Q: What does r²SCAN give for AlGa2In4P7 [Imm2, #44]?
A: The electron effective mass is 0.11 m_e.

Q: What does r²SCAN give for B2InO6Y [R-3, #148] (at 300 K)?
A: The lattice thermal conductivity within one 100 nm grain (a) is 7.3 W/(m K), the lattice thermal conductivity within one 100 nm grain (b) is 7.3 W/(m K) and the lattice thermal conductivity within one 100 nm grain (c) is 5.5 W/(m K).

Task: estimate the r²SCAN result for CoHf2Si2 [C2/m, #12].
Answer: states at the Fermi level per eV per atom of its element (Hf 5d) 0.44, states at the Fermi level per eV per atom of its element (Co 3d) 0.49 and states at the Fermi level per eV per atom of its element (Si 3p) 0.097

Task: estimate the r²SCAN+D3(BJ) result for I6KLaNa2 [R3, #146].
Answer: lowest optical phonon at the zone centre (negative if imaginary) 31.45 cm⁻¹, mean electronic relative permittivity 3.307, long-wavelength refractive index (mean over directions) 1.819 and birefringence (extraordinary less ordinary index) 0.000

Q: What does r²SCAN give for Ca5N5Ta [Pbcm, #57]?
A: The mean phonon frequency (Ca) is 216 cm-1, the mean phonon frequency (Ta) is 188 cm-1 and the mean phonon frequency (N) is 435 cm-1.

Q: What does MS-PBEl give for InIrMn2 [F-43m, #216]?
A: The magnetic moment is 0.11 μB/atom.

Q: What does r²SCAN give for beta-GeTa3 (at 600 K) (remark: metallic, and in good metals electrons carry most of the heat; the lattice part leaves out scattering by electrons, so may be too high)?
A: The lattice thermal conductivity is 3.6 W/(m K), the isotopically pure lattice thermal conductivity is 3.6 W/(m K), the lattice thermal conductivity in 100 nm grains is 2.5 W/(m K), the lattice thermal diffusivity is 1.5 mm²/s, the isochoric heat capacity is 2.37 MJ/(m³ K) and the heat capacity weighted anharmonic linewidth percent of frequency is 1.1.

Task: estimate the r²SCAN result for Ga3Ge2In3Pt [P-62m, #189].
Answer: calculated band gap 0.00 eV

Q: What does PET-OMat-S (machine-learned potential) give for mercury tungstate (HgWO4) [I4_1/a, #88]?
A: The lowest optical phonon at the zone centre (negative if imaginary) is 54.97 cm⁻¹.

Q: What does r²SCAN+rVV10 give for the (0001) surface of MnPt3Se8 [R-3m] (ending in 4 Se over MnPt3)?
A: The surface energy is 0.17 J/m2.

Q: What does r²SCAN give for Si2Y2Zr [P4/mbm, #127]?
A: The volume is 22.4 Å³/atom.

Q: What does r²SCAN+rVV10 give for monoclinic BiVO4(010) on a C-type Lu2O3(100) substrate?
A: The work of separation is 1.49 J/m², the shortest distance across is 2.07 Å and the interface dipole is -0.00835 eV.

Task: estimate the r²SCAN result for BiLi2O6Ta [R3, #146] (+1% biaxial strain in the (0001) plane).
Answer: static dielectric constant 30.3

Task: estimate the r²SCAN with HSE06 band edges result for Pt3Au/SiO2 (remark: a learned potential made the glass; doubtful).
Answer: hole barrier 4.12 eV

Task: estimate the MACE-MPA-0 (machine-learned potential) result for Fe6Ni2PdPt [P4mm, #99] (-4.5% biaxial strain in the (001) plane).
Answer: energy relative to the unstrained cell 17.36 meV/atom and mean in-plane stress, positive in tension -6.415 GPa

Q: What does r²SCAN+rVV10 give for Fe2SSe [P4mm, #99] (at 300 K)?
A: The median speed (heat carriers along the worst direction) is 1.1 km/s and the median lifetime (heat carriers along the worst direction) is 40 ps.

Task: estimate the LDA result for B4Fe7Ni [Amm2, #38].
Answer: density of states within about 0.4 eV of the Fermi level 0.863 states/eV per atom, spin polarisation near the Fermi level -13.50 % and largest spin moment on one atom 1.927 μB

Q: What does r²SCAN give for a Ga4Mo(211) slab [Im-3m, #229] (top layer MoGa2, then 2 Ga)?
A: The work function is 4.09 eV.

Q: What does r²SCAN give for NbTaW14 [Cmmm, #65]?
A: The mean Bader basin volume (Ta) is 14.1 Å³, the mean Bader basin volume (Nb) is 13.4 Å³ and the mean Bader basin volume (W) is 16.5 Å³.

Task: estimate the r²SCAN+SOC result for the point defect V(Mg)[0] in AgCuIrMg3Y3 [P3, #143] (27-atom cell, from the pure elements) (remark: doubtful: it includes the strain energy of another functional's geometry).
Answer: formation energy 1.48 eV

Q: What does LDA give for D019 Ir3W (+6.75% shear strain between [11-20] and [1-100])?
A: The density of states within about 0.2 eV of the Fermi level is 0.569 states/eV per atom.

Task: estimate the DD-RSH-CAM result for Ag on Ga's site in AgGaS2 [Pna21] (remark: further charges may be stable).
Answer: transition level above valence band (0/-1) 0.88 eV, transition level below conduction band (0/-1) 2.07 eV, transition level above valence band (-1/-2) 1.53 eV and transition level below conduction band (-1/-2) 1.41 eV

Task: estimate the r²SCAN+rVV10 result for AgBa6I3Se2 [C2/m, #12].
Answer: electrons per atom (filled shells, I 5p) 5.7 and band centre from the Fermi level (filled shells, I 5p) -5.40 eV

Task: estimate the r²SCAN result for NiTiY [P4/nmm, #129].
Answer: elastic constant (C11) 140 GPa, elastic constant (C12) 77.2 GPa, elastic constant (C13) 66.4 GPa, elastic constant (C33) 141 GPa, elastic constant (C44) 33.5 GPa and elastic constant (C66) 35.6 GPa